First-principles data

Within PET-OMat-S (machine-learned potential), chalcopyrite BeSiAs₂ [I4̄2d, no. 122] is found to have a unit cell volume (16 atoms) of 309.9 Å³ and a volume per atom of 19.37 Å³.
Sc₄In₂BN₇ [I4mm, no. 107] was studied in r2SCAN, where its volume of the unit cell equals 318.5 Å³, its number of atoms in the cell equals 28 and its volume per atom equals 11.37 Å³.
Within r2SCAN, Y₅Co₂Pt intermetallic [I4/mcm, no. 140] is found to have a cell volume V (Z = 4) of 743.0 Å³ and a volume per atom of 23.22 Å³.
Within r2SCAN, Y₆As₅S [C2/m, no. 12] is found to have a conventional cell volume of 578.7 Å³ and a number of atoms in the cell of 24.
Within r2SCAN, MgAl4Ti5N10 [P3m1] is found to have a unit-cell volume of 396.4 Å³ and a number of atoms in the cell of 40.
Within r2SCAN, AgLuS2 [R-3m] is found to have a cell volume V (hexagonal axes) of 248.3 Å³, a number of atoms in the cell of 12 and a volume per atom of 20.69 Å³.
Within PET-MAD-S 1.6 (machine-learned potential), Y₂PtCu intermetallic [P4/mmm, no. 123] is found to have a unit cell volume (Z = 1) of 83.73 Å³.
cubic europium difluoride was studied in LAK, where its cell volume equals 198.7 Å³ and its number of formula units Z equals 4.
Within optB88-vdW, HfPtPdCu intermetallic [I4̄m2, no. 119] is found to have a cell volume (Z = 2) of 125.8 Å³.
Pd3RuSi8 [Pm-3m] was studied in AM05, where its cell volume (Z = 1) equals 183.8 Å³.
Within PBEsol, GeSi2N4 [P21/m] is found to have a unit cell volume (Z = 2) of 155.0 Å³.
Within r²SCAN+rVV10, Cs₃SbO₄ [I4̄3m, no. 217] is found to have a volume of the unit cell (Z = 2) of 398.6 Å³.
Ca₅Ag₂Bi intermetallic [I4/mcm, no. 140] was studied in r2SCAN, where its unit-cell volume equals 975.4 Å³ and its number of formula units Z equals 4.
MgAu₂ZnGa intermetallic [P3m1, no. 156] was studied in HSE03, where its unit cell volume (5 atoms) equals 92.86 Å³.
Within r²SCAN+U, La2FeSnO6 [R-3] is found to have a unit-cell volume (hexagonal axes, Z = 3) of 395.4 Å³ and a volume per atom of 13.18 Å³.
Pb₃MgS₄ (lead magnesium sulfide) [Pmm2, no. 25] was studied in PBEsol, where its cell volume (Z = 1) equals 194.8 Å³.
SrCu₂B₂O₆ [I4/mcm, no. 140] was studied in PBE (remark: not the ground state), where its conventional cell volume (Z = 4) equals 572.5 Å³ and its volume per atom equals 13.01 Å³.
Within HSE06, PbLuCuS₃ (lead lutetium copper sulfide) [Cmcm, no. 63] is found to have a volume of the unit cell of 507.6 Å³, a number of formula units Z of 4 and a volume per atom of 21.15 Å³.
Within r²SCAN+U, Mn₄O₅(OH)₃ [Cm, no. 8] is found to have a unit cell volume of 259.8 Å³ and a number of atoms in the cell of 30.
Within PBEsol, InAlAsSb [Pmn2₁, no. 31] is found to have a conventional cell volume of 228.0 Å³ and a number of atoms in the cell of 8.
TaNb₂Ru₂N₅ (tantalum niobium ruthenium nitride) [P3m1, no. 156] was studied in PBEsol, where its unit cell volume equals 104.1 Å³ and its number of atoms in the cell equals 10.
TiNb7 [P4/mmm] was studied in SevenNet-l3i5 (machine-learned potential), where its cell volume V equals 145.1 Å³, its number of atoms in the cell equals 8 and its volume per atom equals 18.13 Å³.
TaW intermetallic [Cmmm, no. 65] was studied in rev-vdW-DF2, where its volume of the unit cell (4 atoms) equals 67.01 Å³.
Ca₄MgS₅ (calcium magnesium sulfide) [Immm, no. 71] was studied in r2SCAN, where its volume of the conventional unit cell (20 atoms) equals 440.6 Å³.